DFT results

CrPSe<sub>2</sub>S<sub>2</sub> (C2/m) | r2SCAN+rVV10 | electric field gradient V<sub>zz</sub> at Se 42.5 ×10²¹ V/m² | EFG asymmetry parameter η at the Se site 0.51
Ag<sub>2</sub>ZnIn<sub>2</sub> (C2/c) | DFT-r2SCAN | electric field gradient V<sub>zz</sub> at In 4.87 ×10²¹ V/m² | EFG asymmetry parameter η at the In site 0.39 | In NQCC (absolute value) 90.9 MHz | highest ν<sub>NQR</sub>(In) 15.0 MHz
SrCa<sub>12</sub>Ag<sub>6</sub> (Im-3) | DFT-r2SCAN | electric field gradient V<sub>zz</sub> at Sr 0.00 ×10²¹ V/m² | electric field gradient V<sub>zz</sub> at Ca 1.15 ×10²¹ V/m² | EFG asymmetry parameter η at the Ca site 0.86 | Ca NQCC (absolute value) 1.14 MHz | highest ν<sub>NQR</sub>(Ca) 0.224 MHz | electric field gradient V<sub>zz</sub> at Ag 7.75 ×10²¹ V/m²
VCuZnAl (P4mm) | DFT-r2SCAN | electric field gradient V<sub>zz</sub> at Al -1.01 ×10²¹ V/m² | EFG asymmetry parameter η at the Al site 0.00 | Al NQCC (absolute value) 3.57 MHz | highest ν<sub>NQR</sub>(Al) 1.07 MHz
LuNiGe<sub>2</sub> (Immm) | DFT-r2SCAN | electric field gradient V<sub>zz</sub> at Ni 2.07 ×10²¹ V/m² | EFG asymmetry parameter η at the Ni site 0.67 | Ni NQCC (absolute value) 8.11 MHz | highest ν<sub>NQR</sub>(Ni) 4.35 MHz
BiWO<sub>2</sub> (R-3m) | r2SCAN+U | electric field gradient V<sub>zz</sub> at Bi 106 ×10²¹ V/m² | EFG asymmetry parameter η at the Bi site 0.01 | Bi NQCC (absolute value) 1085 MHz | highest ν<sub>NQR</sub>(Bi) 181 MHz | electric field gradient V<sub>zz</sub> at W 21.8 ×10²¹ V/m² | EFG asymmetry parameter η at the W site 0.09
C<sub>8</sub>H<sub>21</sub>NO<sub>3</sub>Se (P-1) | r2SCAN+rVV10 | electric field gradient V<sub>zz</sub> at N -0.32 ×10²¹ V/m² | EFG asymmetry parameter η at the N site 0.08 | N NQCC (absolute value) 0.158 MHz | highest ν<sub>NQR</sub>(N) 0.122 MHz | electric field gradient V<sub>zz</sub> at Se -34.5 ×10²¹ V/m² | EFG asymmetry parameter η at the Se site 0.50
C<sub>11</sub>H<sub>11</sub>FN<sub>2</sub>OS (P-1) | r2SCAN+rVV10 | electric field gradient V<sub>zz</sub> at O -15.8 ×10²¹ V/m² | EFG asymmetry parameter η at the O site 0.02 | O NQCC (absolute value) 9.81 MHz | highest ν<sub>NQR</sub>(O) 2.94 MHz | electric field gradient V<sub>zz</sub> at S 21.3 ×10²¹ V/m² | EFG asymmetry parameter η at the S site 0.67
La<sub>3</sub>Ni<sub>2</sub>RhSn<sub>3</sub> (P-62m) | DFT-r2SCAN | electric field gradient V<sub>zz</sub> at La 9.20 ×10²¹ V/m² | EFG asymmetry parameter η at the La site 0.10 | La NQCC (absolute value) 45.8 MHz | highest ν<sub>NQR</sub>(La) 9.81 MHz | electric field gradient V<sub>zz</sub> at Ni 9.66 ×10²¹ V/m² | EFG asymmetry parameter η at the Ni site 0.00
LiTlHfCl<sub>6</sub> (P-31c) | r2SCAN+rVV10 | electric field gradient V<sub>zz</sub> at Li -0.005 ×10²¹ V/m² | EFG asymmetry parameter η at the Li site 0.00 | Li NQCC (absolute value) 0.0052 MHz | highest ν<sub>NQR</sub>(Li) 0.0026 MHz | electric field gradient V<sub>zz</sub> at Tl -4.23 ×10²¹ V/m² | EFG asymmetry parameter η at the Tl site 0.00
Na2AuAsI6 (R3) | r2SCAN+rVV10 | electric field gradient V<sub>zz</sub> at As -0.82 ×10²¹ V/m² | EFG asymmetry parameter η at the As site 0.00 | As NQCC (absolute value) 6.15 MHz | highest ν<sub>NQR</sub>(As) 3.08 MHz
RuIBr2 (Amm2) | r2SCAN+rVV10 | electric field gradient V<sub>zz</sub> at Ru 14.2 ×10²¹ V/m² | EFG asymmetry parameter η at the Ru site 0.13 | Ru NQCC (absolute value) 158 MHz | highest ν<sub>NQR</sub>(Ru) 47.1 MHz | electric field gradient V<sub>zz</sub> at I -69.1 ×10²¹ V/m² | EFG asymmetry parameter η at the I site 0.09
Sc<sub>2</sub>Se (P-3m1) | DFT-r2SCAN | electric field gradient V<sub>zz</sub> at Sc -1.09 ×10²¹ V/m² | EFG asymmetry parameter η at the Sc site 0.00 | Sc NQCC (absolute value) 5.78 MHz | highest ν<sub>NQR</sub>(Sc) 1.24 MHz | electric field gradient V<sub>zz</sub> at Se 3.64 ×10²¹ V/m² | EFG asymmetry parameter η at the Se site 0.00
Ca<sub>3</sub>Pt<sub>7</sub>Ga<sub>2</sub> (R-3m) | DFT-r2SCAN | electric field gradient V<sub>zz</sub> at Ga -8.72 ×10²¹ V/m² | EFG asymmetry parameter η at the Ga site 0.00 | Ga NQCC (absolute value) 36.0 MHz | highest ν<sub>NQR</sub>(Ga) 18.0 MHz
Pb<sub>2</sub>TiVO<sub>6</sub> (I4mm) | r2SCAN+U | electric field gradient V<sub>zz</sub> at V 10.6 ×10²¹ V/m² | EFG asymmetry parameter η at the V site 0.00 | V NQCC (absolute value) 13.4 MHz | highest ν<sub>NQR</sub>(V) 2.87 MHz
monoclinic cesium hydrogen sulfate | DFT-r2SCAN | electric field gradient V<sub>zz</sub> at Cs 2.67 ×10²¹ V/m² | EFG asymmetry parameter η at the Cs site 0.82 | Cs NQCC (absolute value) 0.221 MHz | highest ν<sub>NQR</sub>(Cs) 0.044 MHz | electric field gradient V<sub>zz</sub> at H 2.33 ×10²¹ V/m² | EFG asymmetry parameter η at the H site 0.17